r²SCAN+U gives CsBaCrO4 (space group P21/m) an effective hole mass parallel to b of 3.8 m0 and an effective hole mass mh parallel to [101] of 21 m0. r2SCAN gives AgAsTeO6 (space group P-31c, trigonal) an effective mass of holes in the a–b plane of 2.1 m0 and a hole effective mass along c of 1.2 m0. r2SCAN predicts that Ti2Sn3O10 (space group Cmm2) has an a-axis hole effective mass of 1.7 m0, an effective hole mass parallel to b of 1.7 m0 and a hole effective mass along c of 10 m0. r²SCAN+U predicts that AgCrF6 (space group P-1, triclinic) has a hole effective mass at 5° from the normal to the ac plane of 4.3 m0, a hole mass 7° off the a-axis of 6.4 m0 and a hole effective mass at 6° from the c axis of 8.6 m0.